First-principles data

| Formula | Space group | Method | Remark | Result |
|---|---|---|---|---|
| PdGe | P63/mmc | r2SCAN | - | unit-cell volume 67.36 Å³; number of formula units Z 2 |
| monoclinic Co₃IrGe₄ | C2/m, monoclinic | HSE06 | - | unit-cell volume 218.5 Å³; number of formula units Z 2 |
| monoclinic Ru₃Ni₂Al₅ | P2/m, monoclinic | PET-OMat-S (machine-learned potential) | - | unit-cell volume 129.9 Å³; number of formula units Z 1 |
| tetragonal Tl₂ScAlF₈ | I4/mmm, tetragonal | SevenNet-0 (machine-learned potential) | - | unit-cell volume (24 atoms) 399.9 Å³ |
| cubic perovskite CsCaF3 | Pm-3m | PBE | - | unit-cell volume (5 atoms) 96.30 Å³ |
| tetragonal copper cobalt germanium sulfide | I-42m, tetragonal | PBEsol | not the ground state | unit-cell volume 279.5 Å³; number of formula units Z 2 |
| monoclinic Rh₃Co₅ | P2/m, monoclinic | SevenNet-0 (machine-learned potential) | - | unit-cell volume 96.63 Å³; number of formula units Z 1 |
| monoclinic diantimony trisulfide | C2, monoclinic | r2SCAN | - | unit-cell volume (Z = 2) 319.2 Å³ |
| Cs2Mo4O13 | P63 | r2SCAN+U | - | unit-cell volume (38 atoms) 747.5 Å³; volume per atom 19.67 Å³ |
| trigonal WSiC₂ | P3m1, trigonal | PET-OMAD-S (machine-learned potential) | - | unit-cell volume (Z = 1) 46.06 Å³ |
| brianite (Na₂CaMg(PO₄)₂) | - | r2SCAN | - | unit-cell volume 630.6 Å³; number of formula units Z 4 |
| CdBe3SeTe3 | Pmm2 | MACE-MPA-0 (machine-learned potential) | - | unit-cell volume 195.8 Å³; number of atoms in the cell 8; volume per atom 24.47 Å³ |
| trigonal Bi₅SbTe₆ | P3m1, trigonal | GFN1-xTB (tight binding) | - | unit-cell volume (Z = 1) 369.8 Å³ |
| hexagonal magnesium boronitride | P6₃cm, hexagonal | r2SCAN | - | unit-cell volume (42 atoms) 519.5 Å³ |
| triclinic Li₂InVF₆ | P1, triclinic | r2SCAN+U | - | unit-cell volume (10 atoms) 139.8 Å³ |
| trigonal Ge₃C | P-3m1, trigonal | LDA | - | unit-cell volume 142.8 Å³; number of formula units Z 2 |